Cs$_{2}$O (0001) (R$\bar{3}$m) grown on Sr$_{4}$As$_{2}$O (101) (I4/mmm), coincidence cell 2
functional: r2SCAN+rVV10 with HSE06 band edges
VBO (Cs$_{2}$O − Sr$_{4}$As$_{2}$O): -0.850 eV
CBO (Cs$_{2}$O − Sr$_{4}$As$_{2}$O): -0.331 eV

AgGaS$_{2}$ (103) (I$\bar{4}$2d) grown on AgInS$_{2}$ (103) (I$\bar{4}$2d)
functional: r2SCAN+rVV10 with dielectric-dependent hybrid r2SCAN band edges
remark: not checked against measurements
VBO (AgGaS$_{2}$ − AgInS$_{2}$): -0.11 eV
CBO (AgGaS$_{2}$ − AgInS$_{2}$): 0.78 eV

P-3c1 Mg4Ta2O9(0001) on R-3c Fe2O3(0001)
functional: r2SCAN+rVV10 with HSE06 band edges
VBO (Mg$_{4}$Ta$_{2}$O$_{9}$ − Fe$_{2}$O$_{3}$): -1.32 eV
CBO (Mg$_{4}$Ta$_{2}$O$_{9}$ − Fe$_{2}$O$_{3}$): 1.12 eV

NaCl (100) (Fm$\bar{3}$m) grown on ZnSe$_{2}$ (100) (Pa$\bar{3}$)
functional: r2SCAN+rVV10 with HSE06 band edges
VBO (NaCl − ZnSe$_{2}$): -2.31 eV
CBO (NaCl − ZnSe$_{2}$): 2.72 eV

NaBr (100) (Fm$\bar{3}$m) grown on GaP (110) (F$\bar{4}$3m)
functional: r2SCAN+rVV10 with HSE06 band edges
VBO (NaBr − GaP): -1.76 eV
CBO (NaBr − GaP): 1.37 eV

Fm-3m MgO(100) on Ia-3 Gd2O3(110)
functional: r2SCAN+rVV10 with HSE06 band edges
remark: 4f levels left out
VBO (MgO − Gd$_{2}$O$_{3}$): -0.111 eV
CBO (MgO − Gd$_{2}$O$_{3}$): 1.19 eV

Pmn21 Cu2CdGeS4(010) on P-3m1 CaZn2As2(10-11)
functional: r2SCAN+rVV10 with HSE06 band edges
VBO (Cu$_{2}$CdGeS$_{4}$ − CaZn$_{2}$As$_{2}$): -1.68 eV
CBO (Cu$_{2}$CdGeS$_{4}$ − CaZn$_{2}$As$_{2}$): -1.19 eV

Fm-3m SrO(100) on P41212 MgAs4(100)
functional: r2SCAN+rVV10 with HSE06 band edges
VBO (SrO − MgAs$_{4}$): -2.20 eV
CBO (SrO − MgAs$_{4}$): 1.17 eV

BaB$_{2}$Se$_{6}$ (001) (Cmce) grown on Sb$_{2}$S$_{3}$ (100) (Pnma)
functional: r2SCAN+rVV10 with HSE06 band edges
VBO (BaB$_{2}$Se$_{6}$ − Sb$_{2}$S$_{3}$): -0.262 eV
CBO (BaB$_{2}$Se$_{6}$ − Sb$_{2}$S$_{3}$): 0.543 eV

BaNiF$_{6}$ (11$\bar{2}$0) (R$\bar{3}$m) grown on Sc$_{2}$O$_{2}$S (0001) (P6$_{3}$/mmc)
functional: r2SCAN+rVV10 with HSE06 band edges
VBO (BaNiF$_{6}$ − Sc$_{2}$O$_{2}$S): -3.37 eV
CBO (BaNiF$_{6}$ − Sc$_{2}$O$_{2}$S): -2.63 eV

CaIn$_{2}$P$_{2}$ (10$\bar{1}$0) (P6$_{3}$/mmc) grown on NaBr (100) (Fm$\bar{3}$m)
functional: r2SCAN+rVV10 with HSE06 band edges
VBO (CaIn$_{2}$P$_{2}$ − NaBr): 4.47 eV
CBO (CaIn$_{2}$P$_{2}$ − NaBr): 0.27 eV

MgSiAs$_{2}$ (001) (I$\bar{4}$2d) grown on BeTe (100) (F$\bar{4}$3m), coincidence cell 2
functional: HSE06
remark: not checked against measurements
VBO (MgSiAs$_{2}$ − BeTe): -0.45 eV
CBO (MgSiAs$_{2}$ − BeTe): -1.08 eV